When orthorhombic zirconium rhodium boride ZrRhB4 (space group Pbam) is calculated with DFT-r2SCAN, the unit cell volume is 229.0 Å³ and the number of atoms in the cell is 24.
When rhombohedral beryllium cadmium zinc oxide BeCdZn2O4 (space group R3m) is calculated with DFT-PBEsol, the unit cell volume (hexagonal axes, Z = 3) is 273.4 Å³.